Crystal & Symmetry & System & Theory & Remark & Result \\
\hline
Al$_{4}$N$_{3}$P & P$\bar{4}$3m, No. 215 & under 4 GPa & PBEsol & - & atomic volume 12.3 Å3/atom \\
intermetallic Ti$_{2}$Co$_{2}$In & P4/mbm, No. 127 & - & r2SCAN & - & net magnetic moment μ 0.00 μB/atom \\
Ba$_{2}$AlNbO$_{6}$ (barium aluminum niobate) & Fm$\bar{3}$m, No. 225 & under uniaxial strain of +2.4% in the [111] direction, other dimensions fixed & PET-OMat-S+D3(BJ) (machine-learned potential) & - & strain energy E$_{s}$ 7.363 meV/atom; σ$_{uniaxial}$ (tensile > 0) 7.416 GPa \\
GeS$_{2}$ (germanium disulfide) & I$\bar{4}$2d, No. 122 & substitutional cobalt impurity at the germanium site & HSE06 & - & trap level E$_{t}$ − E$_{v}$ (2-/3-) 3.46 eV; trap depth E$_{c}$ − E$_{t}$ (2-/3-) 0.24 eV \\
Sr$_{2}$MgAg$_{3}$Sb$_{4}$ (strontium magnesium silver antimonide) & P$\bar{4}$m2, No. 115 & - & r2SCAN+rVV10 & - & volume-normalised absorption cross-section of a small spherical particle in water over 400–700 nm 10 μm²/μm³; volume-normalised absorption cross-section of a small spherical particle in water over 700–1350 nm 11 μm²/μm³ \\
Ti4Ni2P3 & Amm2 & - & r2SCAN & - & density of electronic states at ε$_{F}$ 0.55 per eV per atom \\
amorphous Ga2O3 & - & interstitial O, mean over sites, Fermi level at the valence band's top, against O2 molecules & r2SCAN & the same calculation in HSE06 failed its lab check; a learned potential made the glass & formation energy of the defect with charge +1 0.22 eV; formation energy of the defect with charge 0 0.88 eV; formation energy of the defect with charge -1 2.37 eV; formation energy of the defect with charge -2 3.51 eV \\
K2HfH6 & P-62m & Co on Hf's site, in equilibrium with the phases into which the crystal would decompose & r2SCAN with HSE06 band edges & further charges may be stable & formation energy (E$_{F}$ = E$_{g}$/2) 3.62 eV \\